{"compound": "amorphous Hf68Zr32 oxynitride with 41% N", "method": "r2SCAN+rVV10", "remark": "a learned potential made the glass", "material density [g/cc]": 8.390, "E-modulus [GPa]": 150.032, "⟨CN_cation⟩": 5.881, "mean nearest-neighbour bond distance [Å]": 2.131, "formation energy [eV atom⁻¹]": -2.840}
{"compound": "amorphous (SnO₂)₀.₇₇₉(Ga₂O₃)₀.₁₆₃(SiO₂)₀.₀₅₈", "method": "r2SCAN+rVV10", "remark": "a learned potential made the glass", "material density [g/cc]": 6.001, "E-modulus [GPa]": 115.791, "⟨CN_cation⟩": 5.486, "mean nearest-neighbour bond distance [Å]": 2.014, "formation energy [eV atom⁻¹]": -1.847}
{"compound": "LuGa₃O₆", "space_group": "Pna2₁, #33", "method": "r2SCAN+rVV10", "D_calc [g/cc]": 7.30, "energy relative to the most stable decomposition products [meV/atom]": 39, "cohesive energy [eV atom⁻¹]": 5.66}
{"compound": "LuOsPd", "space_group": "P63/mmc", "method": "r2SCAN", "D_calc [g/cc]": 15.13, "energy relative to the most stable decomposition products [meV/atom]": 385, "cohesive energy [eV atom⁻¹]": 5.81, "total DOS at the Fermi energy [per eV per atom]": 0.66}
{"compound": "amorphous (SiO₂)₀.₅₉₉(La₂O₃)₀.₁₉₈(TiO₂)₀.₂₀₄", "method": "r2SCAN+rVV10", "remark": "a learned potential made the glass", "material density [g/cc]": 4.13}
{"compound": "Sr₃CaCl₄F₄", "space_group": "P4mm, #99", "method": "r2SCAN", "D_calc [g/cc]": 3.77, "energy relative to the most stable decomposition products [meV/atom]": 8, "cohesive energy [eV atom⁻¹]": 4.93}
{"compound": "amorphous (Y₂O₃)₀.₈₅₇(HfO₂)₀.₀₉₅(Ta₂O₅)₀.₀₄₈", "method": "r2SCAN+rVV10", "remark": "a learned potential made the glass", "material density [g/cc]": 5.540, "E-modulus [GPa]": 114.320, "⟨CN_cation⟩": 6.118, "mean nearest-neighbour bond distance [Å]": 2.261, "formation energy [eV atom⁻¹]": -3.780}
{"compound": "Mn₃FeSb₄", "space_group": "P3̄m1, #164", "method": "r2SCAN", "D_calc [g/cc]": 6.97, "energy relative to the most stable decomposition products [meV/atom]": 41, "cohesive energy [eV atom⁻¹]": 3.20, "total DOS at the Fermi energy [per eV per atom]": 0.67}
{"compound": "amorphous In₂O₃–SnO₂–ZnO (51.5 mol% In₂O₃, 31.8 mol% SnO₂, 16.7 mol% ZnO)", "method": "r2SCAN+rVV10", "remark": "a learned potential made the glass", "material density [g/cc]": 6.653, "E-modulus [GPa]": 97.699, "⟨CN_cation⟩": 5.389, "mean nearest-neighbour bond distance [Å]": 2.117, "formation energy [eV atom⁻¹]": -1.739}
{"compound": "MnAuGe", "space_group": "F-43m", "method": "r2SCAN", "D_calc [g/cc]": 9.47, "cohesive energy [eV atom⁻¹]": 3.66, "total DOS at the Fermi energy [per eV per atom]": 0.269}
{"compound": "amorphous (Al₂O₃)₀.₂₉₉(HfO₂)₀.₄₀₃(SiO₂)₀.₂₃₄(TiO₂)₀.₀₆₅", "method": "r2SCAN+rVV10", "remark": "a learned potential made the glass", "material density [g/cc]": 5.112, "E-modulus [GPa]": 125.316, "⟨CN_cation⟩": 4.991, "mean nearest-neighbour bond distance [Å]": 1.904, "formation energy [eV atom⁻¹]": -3.324}
{"compound": "SrAgGe2", "space_group": "Pnma", "method": "r2SCAN", "D_calc [g/cc]": 6.11, "energy relative to the most stable decomposition products [meV/atom]": 21, "cohesive energy [eV atom⁻¹]": 3.53, "total DOS at the Fermi energy [per eV per atom]": 0.26}
{"compound": "Co₄IrPt", "space_group": "P4/mmm, #123", "method": "r2SCAN", "D_calc [g/cc]": 13.81, "energy relative to the most stable decomposition products [meV/atom]": 78, "cohesive energy [eV atom⁻¹]": 5.29, "total DOS at the Fermi energy [per eV per atom]": 0.90}
{"compound": "Al₄Si₃", "space_group": "R3̄m, #166", "method": "r2SCAN", "D_calc [g/cc]": 2.16, "energy relative to the most stable decomposition products [meV/atom]": 191, "cohesive energy [eV atom⁻¹]": 3.86, "total DOS at the Fermi energy [per eV per atom]": 0.20}
{"compound": "Mo₅N₄", "space_group": "Cmmm, #65", "method": "r2SCAN", "D_calc [g/cc]": 8.48, "cohesive energy [eV atom⁻¹]": 5.68, "total DOS at the Fermi energy [per eV per atom]": 0.47}
{"compound": "amorphous Si43Ca39Al18 oxide", "method": "r2SCAN+rVV10", "remark": "a learned potential made the glass", "material density [g/cc]": 2.751, "E-modulus [GPa]": 75.674, "⟨CN_cation⟩": 4.843, "mean nearest-neighbour bond distance [Å]": 2.024, "formation energy [eV atom⁻¹]": -3.216}
{"compound": "Ga6N2P2SbAs", "space_group": "P1", "method": "r2SCAN", "D_calc [g/cc]": 5.312, "average distance from each atom to its closest neighbor [Å]": 2.134, "unit cell dimension a [Å]": 6.428, "cell parameter along the b axis [Å]": 6.431, "c-axis length [Å]": 6.482, "average distance from the Ga site to its first coordination shell [Å]": 2.176}
{"compound": "amorphous Fe₉₁Ta₉ (at.%)", "method": "r2SCAN", "remark": "a learned potential made the glass", "material density [g/cc]": 8.862, "⟨CN⟩": 12.824, "mean nearest-neighbour bond distance [Å]": 2.630, "formation energy [eV atom⁻¹]": 0.123}
{"compound": "amorphous Zr53Ta27Hf14Sr6 oxide", "method": "r2SCAN+rVV10", "remark": "a learned potential made the glass", "material density [g/cc]": 6.724, "E-modulus [GPa]": 114, "⟨CN_cation⟩": 6.34, "mean nearest-neighbour bond distance [Å]": 2.128, "formation energy [eV atom⁻¹]": -3.47}
{"compound": "Sr₃HfRuO₇", "space_group": "I4mm, #107", "method": "r2SCAN", "D_calc [g/cc]": 6.50}
{"compound": "Sc5Hf3Ni8", "space_group": "Pm-3m", "method": "PBEsol", "D_calc [g/cc]": 8.31, "energy relative to the most stable decomposition products [meV/atom]": 33, "total DOS at the Fermi energy [per eV per atom]": 0.77}
{"compound": "amorphous (In₂O₃)₀.₄₃(Ga₂O₃)₀.₁₃₃(ZnO)₀.₂₆₆(SiO₂)₀.₁₇₂", "method": "r2SCAN+rVV10", "remark": "a learned potential made the glass", "material density [g/cc]": 5.99}
{"compound": "La₃Ga₅O₁₂", "space_group": "Ia3̄d, #230", "method": "r2SCAN", "D_calc [g/cc]": 6.26, "energy relative to the most stable decomposition products [meV/atom]": -1, "cohesive energy [eV atom⁻¹]": 5.75}
{"compound": "Sc2GeSe4", "space_group": "P1", "system": "P1 order with 61% unlike pairs", "method": "HSE06", "D_calc [g/cc]": 4.677, "average distance from each atom to its closest neighbor [Å]": 2.651, "unit cell dimension a [Å]": 7.397, "cell parameter along the b axis [Å]": 7.584, "c-axis length [Å]": 7.822}